Simulation summary

| Formula | Symmetry | Method | Result | measured |
|---|---|---|---|---|
| ScMg2Ir2 | Cmmm | r2SCAN | hull distance 93 meV/atom; crystal binding energy relative to isolated atoms 4.93 eV/atom; DOS at the Fermi level 0.29 per eV per atom; bare electronic specific heat coefficient γ 3.45 mJ/(mol K²); theoretical density 8.85 g/cm^3; formation energy with SOC -0.566 eV/atom | - |
| Co5Ni2Rh | Pmmn | r2SCAN | hull distance 11 meV/atom; crystal binding energy relative to isolated atoms 4.81 eV/atom; DOS at the Fermi level 0.55 per eV per atom; bare electronic specific heat coefficient γ 10.48 mJ/(mol K²); theoretical density 9.62 g/cm^3 | - |
| CrMn2GeN | I4/mcm | r2SCAN | hull distance 72 meV/atom; crystal binding energy relative to isolated atoms 4.10 eV/atom; DOS at the Fermi level 0.33 per eV per atom; bare electronic specific heat coefficient γ 3.85 mJ/(mol K²); theoretical density 6.49 g/cm^3 | - |
| La5P4S | I4/mmm | r2SCAN+rVV10 | hull distance 14 meV/atom; crystal binding energy relative to isolated atoms 5.82 eV/atom; DOS at the Fermi level 0.21 per eV per atom; bare electronic specific heat coefficient γ 4.9 mJ/(mol K²); theoretical density 5.20 g/cm^3 | - |
| L10 FeNi | - | r2SCAN | hull distance 0.0 meV/atom; crystal binding energy relative to isolated atoms 4.76 eV/atom; DOS at the Fermi level 0.61 per eV per atom; bare electronic specific heat coefficient γ 2.86 mJ/(mol K²); theoretical density 8.52 g/cm^3 | FeNi (tetrataenite, P4/mmm): density = 8.28 g/cm³ |
| CaPtP | P213, No. 198 | r2SCAN | hull distance 39 meV/atom; crystal binding energy relative to isolated atoms 4.97 eV/atom; DOS at the Fermi level 0.18 per eV per atom; bare electronic specific heat coefficient γ 1.29 mJ/(mol K²); theoretical density 7.32 g/cm^3; formation energy with SOC -1.234 eV/atom | - |
| La2RhGa8 | P4/mmm, No. 123 | r2SCAN | hull distance 125 meV/atom; crystal binding energy relative to isolated atoms 3.82 eV/atom; DOS at the Fermi level 0.35 per eV per atom; bare electronic specific heat coefficient γ 9.0 mJ/(mol K²); theoretical density 6.95 g/cm^3 | - |
| Sc2CoRh | P4/mmm, No. 123 | r2SCAN | hull distance 3 meV/atom; crystal binding energy relative to isolated atoms 5.24 eV/atom; DOS at the Fermi level 0.27 per eV per atom; bare electronic specific heat coefficient γ 2.52 mJ/(mol K²); theoretical density 6.48 g/cm^3 | - |
| NiCoSe4 | C2/m, No. 12 | r2SCAN+rVV10 | hull distance 14 meV/atom; crystal binding energy relative to isolated atoms 3.79 eV/atom; DOS at the Fermi level 0.34 per eV per atom; bare electronic specific heat coefficient γ 4.86 mJ/(mol K²); theoretical density 6.71 g/cm^3 | - |
| CaAu2Bi | Fm-3m, No. 225 | r2SCAN | hull distance 111 meV/atom; crystal binding energy relative to isolated atoms 3.31 eV/atom; DOS at the Fermi level 0.50 per eV per atom; bare electronic specific heat coefficient γ 4.76 mJ/(mol K²); theoretical density 11.57 g/cm^3; formation energy with SOC -0.475 eV/atom | - |
| Zr5Au3 | P63/mcm, No. 193 | r2SCAN | hull distance 27 meV/atom; crystal binding energy relative to isolated atoms 5.30 eV/atom; DOS at the Fermi level 0.85 per eV per atom; bare electronic specific heat coefficient γ 16.00 mJ/(mol K²); theoretical density 10.44 g/cm^3; formation energy with SOC -0.509 eV/atom | - |
| Ti2Ir5ZnB2 | P4/mbm | r2SCAN | hull distance 30 meV/atom; crystal binding energy relative to isolated atoms 6.60 eV/atom; DOS at the Fermi level 0.20 per eV per atom; bare electronic specific heat coefficient γ 4.8 mJ/(mol K²); theoretical density 14.9 g/cm^3; formation energy with SOC -0.697 eV/atom | - |
| Ba14Rh3Ag6 | P3m1, No. 156 | r2SCAN | hull distance 51 meV/atom; crystal binding energy relative to isolated atoms 2.89 eV/atom; DOS at the Fermi level 0.65 per eV per atom; bare electronic specific heat coefficient γ 35.2 mJ/(mol K²); theoretical density 5.10 g/cm^3 | - |
| ordered ZrGe0.25Si0.75 | Pm, No. 6 | r2SCAN | hull distance 5 meV/atom; crystal binding energy relative to isolated atoms 6.03 eV/atom; DOS at the Fermi level 0.21 per eV per atom; bare electronic specific heat coefficient γ 0.98 mJ/(mol K²); theoretical density 6.04 g/cm^3 | - |
| Sc2NbRu5B2 | P4/mbm, No. 127 | r2SCAN | hull distance 10 meV/atom; crystal binding energy relative to isolated atoms 6.44 eV/atom; DOS at the Fermi level 0.61 per eV per atom; bare electronic specific heat coefficient γ 14.4 mJ/(mol K²); theoretical density 8.69 g/cm^3 | - |
| Ba2MgPt2In3 | Cm | r2SCAN | hull distance 19 meV/atom; crystal binding energy relative to isolated atoms 3.81 eV/atom; DOS at the Fermi level 0.43 per eV per atom; bare electronic specific heat coefficient γ 8.08 mJ/(mol K²); theoretical density 8.01 g/cm^3; formation energy with SOC -0.748 eV/atom | - |
| RhIrBi6 | P-1, No. 2 | r2SCAN+rVV10 | hull distance 102 meV/atom; crystal binding energy relative to isolated atoms 3.60 eV/atom; DOS at the Fermi level 0.47 per eV per atom; bare electronic specific heat coefficient γ 8.88 mJ/(mol K²); theoretical density 11.89 g/cm^3; formation energy with SOC 0.032 eV/atom | - |
| Fe5Cu | Cmmm, No. 65 | r2SCAN | hull distance 77 meV/atom; crystal binding energy relative to isolated atoms 4.46 eV/atom; DOS at the Fermi level 0.83 per eV per atom; bare electronic specific heat coefficient γ 11.70 mJ/(mol K²); theoretical density 8.07 g/cm^3 | - |
| Sc2In3UTe6 | C2/m | r2SCAN+rVV10 | hull distance 50 meV/atom; crystal binding energy relative to isolated atoms 4.01 eV/atom; DOS at the Fermi level 0.04 per eV per atom; bare electronic specific heat coefficient γ 1.1 mJ/(mol K²); theoretical density 6.26 g/cm^3; formation energy with SOC -0.878 eV/atom | - |
| Ta3Pt4 | I4/mmm | r2SCAN | hull distance 11 meV/atom; crystal binding energy relative to isolated atoms 7.39 eV/atom; DOS at the Fermi level 0.41 per eV per atom; bare electronic specific heat coefficient γ 6.79 mJ/(mol K²); theoretical density 19.05 g/cm^3; formation energy with SOC -0.719 eV/atom | - |
| La5Ge3F | I4/mcm | r2SCAN | hull distance 64 meV/atom; crystal binding energy relative to isolated atoms 4.94 eV/atom; DOS at the Fermi level 0.72 per eV per atom; bare electronic specific heat coefficient γ 15.21 mJ/(mol K²); theoretical density 6.42 g/cm^3 | - |
| Sr2AuAl | R3m | r2SCAN+rVV10 | hull distance 44 meV/atom; crystal binding energy relative to isolated atoms 3.35 eV/atom; DOS at the Fermi level 0.68 per eV per atom; bare electronic specific heat coefficient γ 6.36 mJ/(mol K²); theoretical density 4.72 g/cm^3; formation energy with SOC -0.506 eV/atom | - |
| CaPtBi2 | P4/nmm | r2SCAN+rVV10 | hull distance 64 meV/atom; crystal binding energy relative to isolated atoms 3.95 eV/atom; DOS at the Fermi level 0.41 per eV per atom; bare electronic specific heat coefficient γ 3.84 mJ/(mol K²); theoretical density 10.56 g/cm^3; formation energy with SOC -0.541 eV/atom | - |
| CaNi3RhC | P6/mmm | r2SCAN | hull distance 55 meV/atom; crystal binding energy relative to isolated atoms 5.00 eV/atom; DOS at the Fermi level 0.59 per eV per atom; bare electronic specific heat coefficient γ 8.34 mJ/(mol K²); theoretical density 7.27 g/cm^3 | - |
| Gd3Pt5 | P-62m | r2SCAN | hull distance 0.0 meV/atom; crystal binding energy relative to isolated atoms 6.27 eV/atom; DOS at the Fermi level 0.37 per eV per atom; bare electronic specific heat coefficient γ 6.88 mJ/(mol K²); theoretical density 14.58 g/cm^3; formation energy with SOC -1.168 eV/atom | - |
| Nb2C | Pnnm, No. 58 | r2SCAN | hull distance 11 meV/atom; crystal binding energy relative to isolated atoms 7.41 eV/atom; DOS at the Fermi level 0.40 per eV per atom; bare electronic specific heat coefficient γ 2.82 mJ/(mol K²); theoretical density 7.82 g/cm^3 | Nb2C (hexagonal, P63/mmc): cohesive energy = 8.1 eV per atom (atomization energy from thermochemical data at 298 K); Nb2C (orthorhombic): Sommerfeld coefficient = 0.84 mJ/(mol K²) (low-temperature specific heat); Nb2C (phase not stated): density = 7.7 g/cm³ |
| TaSe3 | P21/m, No. 11 | r2SCAN+rVV10 | hull distance 40 meV/atom; crystal binding energy relative to isolated atoms 4.83 eV/atom; DOS at the Fermi level 0.24 per eV per atom; bare electronic specific heat coefficient γ 2.24 mJ/(mol K²); theoretical density 8.13 g/cm^3; formation energy with SOC -0.718 eV/atom | - |
| Pd3PtSe8 | R-3m, No. 166 | r2SCAN+rVV10 | hull distance 32 meV/atom; crystal binding energy relative to isolated atoms 3.74 eV/atom; DOS at the Fermi level 0.17 per eV per atom; bare electronic specific heat coefficient γ 4.8 mJ/(mol K²); theoretical density 7.17 g/cm^3; formation energy with SOC -0.319 eV/atom | - |
| ordered In0.5Ga0.5Sn3 | P4/mmm, No. 123 | r2SCAN | hull distance 211 meV/atom; crystal binding energy relative to isolated atoms 2.89 eV/atom; DOS at the Fermi level 0.49 per eV per atom; bare electronic specific heat coefficient γ 4.68 mJ/(mol K²); theoretical density 7.13 g/cm^3; formation energy with SOC 0.215 eV/atom | - |
| Sr3La3Si4 | Amm2, No. 38 | r2SCAN | hull distance 36 meV/atom; crystal binding energy relative to isolated atoms 4.19 eV/atom; DOS at the Fermi level 0.23 per eV per atom; bare electronic specific heat coefficient γ 5.4 mJ/(mol K²); theoretical density 4.42 g/cm^3 | - |
| ZrPtCuAl | F-43m, No. 216 | r2SCAN | hull distance 53 meV/atom; crystal binding energy relative to isolated atoms 5.52 eV/atom; DOS at the Fermi level 0.33 per eV per atom; bare electronic specific heat coefficient γ 3.08 mJ/(mol K²); theoretical density 9.84 g/cm^3; formation energy with SOC -0.796 eV/atom | - |
| Cr2MnRh6 | C2/m, No. 12 | r2SCAN | hull distance 31 meV/atom; crystal binding energy relative to isolated atoms 4.94 eV/atom; DOS at the Fermi level 0.83 per eV per atom; bare electronic specific heat coefficient γ 17.64 mJ/(mol K²); theoretical density 10.52 g/cm^3 | - |